compound & space group & expt. & theory & remark & result \\
\hline
B$_2$BaGeO$_6$ & No. 167 & - & r²SCAN+rVV10 & - & ρ 4.70 g cm⁻³; decomposition energy (negative if stable) 27 meV/atom; E$_{coh}$ per atom 6.23 eV/atom \\
B1 NZr & - & density = 7.32 g/cm³ (theoretical density), cohesive energy = 7.51 eV per atom (cubic, atomization energy from thermochemical data at 298 K) & r²SCAN & - & ρ 7.25 g cm⁻³; decomposition energy (negative if stable) 16 meV/atom; E$_{coh}$ per atom 7.17 eV/atom; total DOS at the Fermi energy 0.32 per eV per atom \\
BiGa$_2$O$_8$Ta & No. 65 & - & r²SCAN & - & ρ 8.060 g cm⁻³; average nearest-neighbour interatomic distance 1.992 Å; cell length a 6.496 Å; cell length b 6.632 Å; length of lattice vector c 6.287 Å; average distance from the Bi site to its 6 nearest neighbors 2.103 Å \\
Ga2GeTe & I-42d & - & r²SCAN+rVV10 & - & ρ 5.39 g cm⁻³; decomposition energy (negative if stable) -15 meV/atom; E$_{coh}$ per atom 3.38 eV/atom \\
Au2GeP2 & C2/m & - & r²SCAN & - & ρ 9.05 g cm⁻³; decomposition energy (negative if stable) 71 meV/atom; E$_{coh}$ per atom 3.60 eV/atom; total DOS at the Fermi energy 0.31 per eV per atom \\
AgAu$_3$Co$_3$ & No. 107 & - & PBEsol & - & ρ 14.63 g cm⁻³; average nearest-neighbour interatomic distance 2.590 Å; cell length a 2.796 Å; length of lattice vector c 25.42 Å; average distance from the Au site to its 12 nearest neighbors 2.826 Å \\
BIrNi & No. 11 & - & r²SCAN & - & ρ 13.54 g cm⁻³; decomposition energy (negative if stable) 52 meV/atom; E$_{coh}$ per atom 6.18 eV/atom; total DOS at the Fermi energy 0.54 per eV per atom \\
Ga2Zr5N3 & R-3m & - & r²SCAN & - & ρ 6.94 g cm⁻³; decomposition energy (negative if stable) 66 meV/atom; E$_{coh}$ per atom 6.25 eV/atom; total DOS at the Fermi energy 0.33 per eV per atom \\
amorphous La56Al27Hf17 oxynitride with 23% N & - & - & r²SCAN+rVV10 & a learned potential made the glass & mass density 6.141 g cm⁻³; Young's modulus 94.369 GPa; mean number of nearest neighbours around a cation 5.652; bond length (mean) 2.306 Å; formation energy -3.079 eV/atom \\
non-crystalline HfO$_2$-Al$_2$O$_3$ (molar ratio 78:22) & - & - & r²SCAN+rVV10 & a learned potential made the glass & mass density 7.64 g cm⁻³ \\
BeGaInSe$_4$ & No. 82 & - & r²SCAN+rVV10 & - & ρ 5.11 g cm⁻³; decomposition energy (negative if stable) 0 meV/atom; E$_{coh}$ per atom 3.68 eV/atom \\
CuLiO$_2$ & No. 63 & - & r²SCAN & - & ρ 4.54 g cm⁻³; decomposition energy (negative if stable) 30 meV/atom; E$_{coh}$ per atom 4.04 eV/atom \\
C$_3$V$_4$ & No. 65 & - & r²SCAN & - & ρ 5.76 g cm⁻³; decomposition energy (negative if stable) 62 meV/atom; E$_{coh}$ per atom 6.50 eV/atom; total DOS at the Fermi energy 0.61 per eV per atom \\
non-crystalline HfO$_2$-Al$_2$O$_3$-ZrO$_2$ (molar ratio 72:22:6.1) & - & - & r²SCAN+rVV10 & a learned potential made the glass & mass density 7.456 g cm⁻³; Young's modulus 160.095 GPa; mean number of nearest neighbours around a cation 5.838; bond length (mean) 2.028 Å; formation energy -3.547 eV/atom \\
Al$_3$FeO$_6$ & No. 146 & - & r²SCAN+U & - & ρ 4.33 g cm⁻³; decomposition energy (negative if stable) 29 meV/atom \\
CFeMn$_2$Nb$_3$ & No. 227 & - & r²SCAN & - & ρ 7.86 g cm⁻³; E$_{coh}$ per atom 5.67 eV/atom; total DOS at the Fermi energy 0.59 per eV per atom \\